First-principles data

Calculations on rhombohedral KCeTe₂ [R-3m] with r²SCAN+rVV10 yield a magnetic moment per atom of 0.0 μ_B/atom. With HSE06, we obtain for tetragonal Tl₂TeI₂Cl₄ [I4/m] a computed E_g (direct) of 2.79 eV, a computed E_gap with SO coupling of 2.26 eV and a computed E_g^dir (with SOC) of 2.59 eV. With optB88-vdW, we obtain for orthorhombic BaSr₄Sc [Amm2] a DOS within ~0.2 eV of E_F of 1.912 states/eV per atom. Calculations on Ba4Zn6TlCdSn8 [I-42m] with r²SCAN+SOC (remark: doubtful: it includes the strain energy of another functional's geometry) yield an E_form of -0.4 eV per atom. With r2SCAN, we obtain for hexagonal silicon diphosphate [P6₃/m] a clamped-ion dielectric permittivity ε(∞) of 2.51, an ε_0 − ε_∞ of 3.27, a RI of 1.58, a birefringence δ of 0.001, a sub-gap reflectivity R of 0.051 and an electronic dipole polarizability of 9.26 Å³ per formula unit. With HSE03, we obtain for a (10-10) slab of hexagonal ScRhAs [P-62m] (thickness t = 22.7 Å) a computed electronic band gap of 0.0 eV. With r²SCAN+rVV10, we obtain for the LaOF(001) [P4/nmm]/Cu(100) [Fm-3m] interface (remark: an idealized interface; this method failed its lab check) a reciprocal of the relaxed-ion interface capacitance per unit area of 0.8 m²/F and a ΔEOT in the static (relaxed-ion) limit of 0.3 Å. With PBEsol, we obtain for tetragonal Mn₂CoZn [P4mm] (remark: doubtful: two programs disagree under PBEsol; without LO-TO splitting) a highest phonon wavenumber at q = 0 (without LO–TO splitting) of 274 cm⁻¹. Calculations on 6H-Ba₃CaIr₂O₉ [C2/c] with r2SCAN yield a u_rms(Ba) along a at 298 K of 0.096 Å, an rms displacement of Ba along the b axis at 298 K of 0.096 Å, an rms displacement of Ba along c at 298 K of 0.109 Å, a u_rms(Ca) along a at 298 K of 0.072 Å, an rms displacement of Ca along the b axis at 298 K of 0.073 Å and an rms displacement of Ca along c at 298 K of 0.072 Å. With r2SCAN, we obtain for orthorhombic LaB₂O₄F [Pbca] a percentage change in lattice constant a for a volume change of 1% of 0.52, a Δb/b (%) per 1% ΔV/V of 0.22 and a percentage lattice strain Δc/c at 1% volume dilatation of 0.25. Calculations on monoclinic Tl₂Cr₂TiSe₆ [C2/m] with r²SCAN+rVV10 yield an electron effective mass along b of 1.0 m_e, a m_e* at 3° from the ab-plane normal of 2.0 m_e and a conduction-band effective mass at 3° from the a axis of 3.7 m_e. With r2SCAN, we obtain for the Nb_Hf-Mg_Hf complex in monoclinic hafnium dioxide (remark: the host may rearrange around Mg_Hf–Nb_Hf(+1)) a (+/-) thermodynamic transition level above the valence band edge of 0.28 eV. With G0W0@r²SCAN (with r²SCAN's spin-orbit coupling added), we obtain for rhombohedral Pb₃Ta₄O₁₃ [R3m] a minimum vertical band gap from one-shot GW with spin-orbit coupling of 4.44 eV and a computed difference between the direct and fundamental band gaps (G0W0+SOC) of 0.13 eV. With r2SCAN, we obtain for Zr5BSb3 [P63/mcm] an elastic modulus c11 of 244 GPa, an elastic modulus c12 of 77.5 GPa, an elastic modulus c13 of 63.0 GPa, an elastic modulus c33 of 230 GPa and an elastic modulus c44 of 75.2 GPa. With HSE06 + SOC, we obtain for holes in monoclinic BaVO₂(AsO₄) [P2₁/c] a maximum S²σ/τ at 300 K of 11 ×10¹⁰ W/(m K² s) and a maximum S²σ/τ at 600 K of 11 ×10¹⁰ W/(m K² s). With HSE06, we obtain for the (100) surface of C4H8CuN4O8 [C2/c] (ending in H2O3 over N and O, from the bulk band edges) a surface ionisation energy of 8.2 eV.